r2SCAN with HSE06 band edges predicts that Pm on Mg's site in α-Mg2V2O7 in P21/c (site 4e at 0.31 0.11 0.18, in the growth that favours it most) (remark: further charges may be stable) has a charge-state +1 formation energy (EF at the VB maximum) of -1.27 eV and a charge-state 0 formation energy (EF at the VB maximum) of 2.43 eV.
HSE06 predicts that EuBr₃·6H₂O in P2/c has a calculated electronic band gap of 2.18 eV.
r2SCAN predicts that Ir2 Ni1 S4 in Fd3̄m has an abs(CQ) for S of 2.23 MHz and a frequency of the uppermost S NQR line of 1.11 MHz.
r2SCAN+rVV10 predicts that As6 Ca8 Cd7 Se6 in Pm has a shear modulus of 30 GPa and an E of 77 GPa.